Ca2MgS3 [P-3m1, trigonal] was studied in r2SCAN, where its static dielectric constant equals 12.3.
Within r2SCAN, MgGa4O7 [C2/c] is found to have a static dielectric constant of 13.5.
In2Al2P3As [R3m, rhombohedral] (-1% uniaxial strain along [0001]) was studied in PBEsol (remark: doubtful), where its static dielectric constant equals 12.6.
La2CrSbO7 [Imma, orthorhombic] was studied in r2SCAN+U and HSE06, where its static dielectric constant equals 17.0.
Within PBEsol, AlBN2 [P3m1, trigonal] (-0.75% biaxial strain in the (0001) plane) is found to have a static dielectric constant of 10.0.
Nd2Tc2O7 [Fd-3m] was studied in r2SCAN and HSE06, where its static dielectric constant equals 20.6.
Within r2SCAN, Pb2SiS4 [P21/c] is found to have a static dielectric constant of 31.6.
BaPb2Br5Cl [Cm, monoclinic] was studied in r2SCAN, where its static dielectric constant equals 16.9.